Compound & Symmetry & Method & Remark & Result \\
\hline
Os$_{8}$NbTa & Amm2 & r2SCAN & - & magnetic moment 0.00 μB/formula unit \\
GeSe & Cmcm & r2SCAN+rVV10 & - & total magnetic moment per formula unit 0.00 μB \\
tetragonal Cs1 I2 Tl1 & P4/mmm & r2SCAN+rVV10 & - & net moment per formula unit 0.00 μB \\
Pb$_{2}$Au$_{3}$Ni & Pmna & PBE & - & net moment per formula unit 0.40 μB \\
Ti$_{2}$CaSrN$_{4}$ & P4/nmm & r2SCAN & - & magnetic moment 0.00 μB per formula unit \\
ZnTi2VN2 & P63/mmc & PBEsol & - & total spin moment 0.00 μB/formula unit \\
Mn$_{2}$TiTe$_{6}$ & P$\bar{3}$m1 & mBEEF & another spin order may be lower & total magnetic moment 6.30 μB/formula unit \\
TaVPd2 & P4mm & LAK & another spin order may be lower & net magnetic moment 0.80 μB/formula unit \\
Nb$_{2}$SnInS$_{4}$ & Pmm2 & r2SCAN+rVV10 & - & net moment 0.00 μB/formula unit \\
Mo$_{2}$NbNaSe$_{3}$ & P2$_{1}$/m & r2SCAN & - & M$_{tot}$ per f.u. 0.31 μ_B \\
SrB$_{4}$O$_{7}$ & Fmm2 & r2SCAN & - & magnetic moment 0.00 μB/formula unit \\
PtMgP & Pnma & PBEsol & - & magnetic moment 0.00 μB/formula unit \\